Simulation summary

crystal; space group; case; theory; superconducting temperature with 0.05 holes per atom in r2SCAN [K]; superconducting temperature by anisotropic theory with 0.05 holes per atom in r2SCAN [K]; electron-phonon coupling λ with 0.05 holes per atom in r2SCAN; logarithmic mean energy of the phonons that couple with 0.05 holes per atom in r2SCAN [meV]
Ag3 Na1 S8 Sc4; R-3m; carriers: holes, per-atom: 0.05; r²SCAN; 3.0; 3.0; 0.79; 6.6